Simulation summary

[r2SCAN, harmonic] hexagonal LiZnSb: ratio of the lowest phonon gap's upper edge to its lower (1 if there is no gap) by r2SCAN = 1, top of the phonon spectrum by r2SCAN = 281 cm⁻¹, lowest optical phonon at Γ (negative if imaginary) by r2SCAN = 66 cm⁻¹
[r2SCAN, harmonic] Na2Zn(OH)4 (P21/c): ratio of the lowest phonon gap's upper edge to its lower (1 if there is no gap) by r2SCAN = 1.11, top of the phonon spectrum by r2SCAN = 3754 cm⁻¹, lowest optical phonon at Γ (negative if imaginary) by r2SCAN = 76 cm⁻¹
[r2SCAN, harmonic] lithium calcium magnesium fluoride Li8Ca3MgF16 (Pmm2, #25): ratio of the lowest phonon gap's upper edge to its lower (1 if there is no gap) by r2SCAN = 1, top of the phonon spectrum by r2SCAN = 660 cm⁻¹, lowest optical phonon at Γ (negative if imaginary) by r2SCAN = 30 cm⁻¹
[r2SCAN, harmonic] stannite Cu2HgGeS4 (I-42m): ratio of the lowest phonon gap's upper edge to its lower (1 if there is no gap) by r2SCAN = 1.06, top of the phonon spectrum by r2SCAN = 386 cm⁻¹, lowest optical phonon at Γ (negative if imaginary) by r2SCAN = 45 cm⁻¹, mean frequency of Cu's vibrations by r2SCAN = 112 cm⁻¹, root-mean-square displacement of Cu along one axis at 298 K by r2SCAN = 0.130 Å, root-mean-square displacement of Cu along one axis at 0 K by r2SCAN = 0.0541 Å